Compound & Space group & Case & Theory & Result \\
\hline
LiLaSb₂ & P4/nmm & - & r2SCAN+rVV10 & volume 26.5 Å³/atom \\
SbIn & Pm-3m & lattice fixed to that of RhIn & DFT-PBEsol & electron-phonon coupling constant λ 0.423; electrons' mean free path at 300 K 19.95 nm \\